PET-MAD-S 1.6 (machine-learned potential) predicts that Sn₃TeSe₅ [No. 157] has a unit cell volume of 262.0 Å³ and a number of atoms in the cell of 9.

DFT-PBE predicts that InB₂N₃ [No. 8] has a unit cell volume (Z = 2) of 132.6 Å³ and a volume per atom of 11.05 Å³.

DFT-PBEsol predicts that Ag2RaGeS4 [I-42m] has a unit cell volume of 376.0 Å³, a number of atoms in the cell of 16 and a volume per atom of 23.50 Å³.

DFT-PBE predicts that LuCu₅S₄ [No. 11] has a unit cell volume of 345.8 Å³ and a number of atoms in the cell of 20.

DFT-r2SCAN gives Pb₂Zr₁₁N₁₀ [No. 166] a unit cell volume (hexagonal axes, Z = 3) of 972.9 Å³ and a volume per atom of 14.10 Å³.

DFT-r2SCAN gives KH2PO4 [Fdd2] a unit cell volume (64 atoms) of 766.9 Å³ and a volume per atom of 11.98 Å³.

DFT-r2SCAN predicts that B4AsBi3 [I-42m] has a unit cell volume (16 atoms) of 298.6 Å³.

PET-MAD-S 1.6 (machine-learned potential) predicts that Sc₆AlInN₈ [No. 8] has a unit cell volume of 354.9 Å³ and a number of atoms in the cell of 32.